We ran r2SCAN+U on La2MnFeO6 (P-1) and found that its Mn quadrupolar coupling magnitude is 6.15 MHz, its highest NQR transition frequency for Mn is 1.80 MHz, its electric field gradient Vzz at Fe is 16.2 ×10²¹ V/m² and its ηQ(Fe) is 0.54.
We ran DFT (r2SCAN) on Hf1 Ru2 Zn1 (P4/mmm, No. 123) and found that its Ru quadrupolar coupling magnitude is 61.3 MHz, its highest NQR transition frequency for Ru is 17.1 MHz, its electric field gradient Vzz at Zn is 0.57 ×10²¹ V/m², its ηQ(Zn) is 0.00, its Zn quadrupolar coupling magnitude is 1.69 MHz and its highest NQR transition frequency for Zn is 0.506 MHz.
When Ba1 K1 S4 V1 (P2_1/m, No. 11) is calculated with r2SCAN+rVV10, the Ba quadrupolar coupling magnitude is 36.2 MHz, the highest NQR transition frequency for Ba is 19.4 MHz, the electric field gradient Vzz at V is -1.71 ×10²¹ V/m², the ηQ(V) is 0.20, the V quadrupolar coupling magnitude is 2.15 MHz and the highest NQR transition frequency for V is 0.460 MHz.
When Cs1 Pd1 S1 (C2/m, No. 12) is calculated with r2SCAN+rVV10, the S quadrupolar coupling magnitude is 21.0 MHz and the highest NQR transition frequency for S is 10.5 MHz.
When Bi2 O2 Se1 (I4/mmm, No. 139) is calculated with DFT (r2SCAN), the O quadrupolar coupling magnitude is 0.045 MHz, the highest NQR transition frequency for O is 0.014 MHz, the electric field gradient Vzz at Se is 0.101 ×10²¹ V/m² and the ηQ(Se) is 0.00.
When ordered Mg1.5Zn0.5Ga (Cmmm, No. 65) is calculated with DFT (r2SCAN), the Ga quadrupolar coupling magnitude is 12.5 MHz and the highest NQR transition frequency for Ga is 6.24 MHz.
When C2 Ge1 V4 Zn1 (P-6m2, No. 187) is calculated with DFT (r2SCAN), the Ge quadrupolar coupling magnitude is 86.1 MHz, the highest NQR transition frequency for Ge is 14.3 MHz, the electric field gradient Vzz at C is 0.11 ×10²¹ V/m² and the ηQ(C) is 0.00.
We ran r2SCAN+rVV10 on Cl4 S1 Tl6 (P4/mnc, No. 128) and found that its Cl quadrupolar coupling magnitude is 1.94 MHz and its highest NQR transition frequency for Cl is 1.09 MHz.
We ran DFT (r2SCAN) on N6 Nb1 Y3 Zr2 (C2/m, No. 12) and found that its Nb quadrupolar coupling magnitude is 11.2 MHz and its highest NQR transition frequency for Nb is 1.86 MHz.
When Cs2 H2 Pd1 (Pnnm, No. 58) is calculated with r2SCAN+rVV10, the H quadrupolar coupling magnitude is 0.059 MHz and the highest NQR transition frequency for H is 0.044 MHz.
We ran DFT (r2SCAN) on La2Ru (P42/mnm) and found that its Ru quadrupolar coupling magnitude is 24.0 MHz and its highest NQR transition frequency for Ru is 6.88 MHz.
We ran DFT (r2SCAN) on As4 Ca2 Hf1 Ta1 (P2/m, No. 10) and found that its Ta quadrupolar coupling magnitude is 762 MHz and its highest NQR transition frequency for Ta is 156 MHz.
When Br6 Ca2 Ge1 (P-31m, No. 162) is calculated with r2SCAN+rVV10, the Ge quadrupolar coupling magnitude is 2.25 MHz, the highest NQR transition frequency for Ge is 0.375 MHz, the electric field gradient Vzz at Br is 10.5 ×10²¹ V/m², the ηQ(Br) is 0.19, the Br quadrupolar coupling magnitude is 78.4 MHz and the highest NQR transition frequency for Br is 39.4 MHz.
We ran DFT (r2SCAN) on Au2 Ge1 La2 Pd4 (I4/mmm, No. 139) and found that its Pd quadrupolar coupling magnitude is 123 MHz, its highest NQR transition frequency for Pd is 36.8 MHz, its electric field gradient Vzz at Ge is 10.9 ×10²¹ V/m², its ηQ(Ge) is 0.00, its Ge quadrupolar coupling magnitude is 51.7 MHz and its highest NQR transition frequency for Ge is 8.61 MHz.
When CsLuCuSe3 (P21/m) is calculated with r2SCAN+rVV10, the Lu quadrupolar coupling magnitude is 373 MHz, the highest NQR transition frequency for Lu is 79.9 MHz, the electric field gradient Vzz at Cu is -5.22 ×10²¹ V/m², the ηQ(Cu) is 0.41, the Cu quadrupolar coupling magnitude is 27.8 MHz and the highest NQR transition frequency for Cu is 14.3 MHz.
When Ga3 Pd2 Sc2 (C2/m, No. 12) is calculated with DFT (r2SCAN), the Pd quadrupolar coupling magnitude is 51.3 MHz and the highest NQR transition frequency for Pd is 14.6 MHz.